Computed values

r2SCAN+rVV10 with HSE06 band edges run on CsLiHgTe2 [I-4m2], vacancy on the cesium sublattice, under the most favorable growth conditions for the defect finished: defect formation energy of the 0 charge state for EF at the valence band edge = 1.22 eV, defect formation energy of the -1 charge state for EF at the valence band edge = 1.26 eV
r2SCAN meta-GGA run on Au2MnSn [P4/mmm] finished: shear modulus = 17.2 GPa, tensile modulus = 48.9 GPa, Poisson's ratio ν = 0.42, density = 12.5 g/cm^3, bulk modulus −V(∂P/∂V) = 100 GPa, universal anisotropic index = 3.5